Computed values

ZrNH in P42/mmc, #131 was studied in DFT (LDA) (remark: doubtful: it includes the strain energy of another functional's geometry), where its energy relative to the ordered F-43m structure equals 238.0 meV atom⁻¹.